First-principles data

r2SCAN gives ZnSc2N [P6_3/mmc] a unit cell volume of 126.1 Å³, a number of formula units Z of 2 and a volume per atom of 15.76 Å³.
PBE+D3(BJ) gives ZnTiO3 [C2/m] a unit cell volume of 229.7 Å³, a number of formula units Z of 4 and a volume per atom of 11.48 Å³.